Computed values

According to r2SCAN with HSE06 band edges, an aluminum substitutional on hafnium (Al(Hf)) in Sr₆CaHf(BO₃)₆ [R-3, No. 148] (remark: further charges may be stable) has a transition level above valence band (0/-1) of 1.54 eV and a transition level below conduction band (0/-1) of 4.92 eV.
According to r2SCAN+rVV10 with HSE06 band edges, a copper vacancy (V(Cu)) in Cu₂InAlTe₄ [I-4, No. 82] (site 2c at 0 0.5 0.25) has a transition level above valence band (0/-1) of 0.05 eV and a transition level below conduction band (0/-1) of 1.50 eV.
At the HSE06 level, a sulfur vacancy (V(S)) in Rb₃Ac₂BiS₆ [C2/m, No. 12] (site 8j at 0.23 0.34 0.71) shows a transition level above valence band (+2/0) of 1.98 eV and a transition level below conduction band (+2/0) of 1.77 eV.
According to DD-RSH-CAM, a silver vacancy (V(Ag)) in AgZnInSe₃ [Cm, No. 8] has a transition level above valence band (+1/0) of 0.08 eV, a transition level below conduction band (+1/0) of 1.27 eV, a transition level above valence band (0/-1) of 0.09 eV and a transition level below conduction band (0/-1) of 1.25 eV.